TlSbF6 (R-3m) was studied in hybrid DFT (HSE06), where its computed band gap equals 5.63 eV.

YMn2P2 (I4/mmm) was studied in hybrid DFT (HSE06), where its computed band gap equals 0.00 eV.

ordered Hg0.25Zn0.75Se (Pmn21) was studied in r2SCAN+rVV10, where its computed band gap equals 1.12 eV.

Within DD-RSH-CAM, Pb3CdS4 (C2/m) is found to have a computed band gap of 1.39 eV.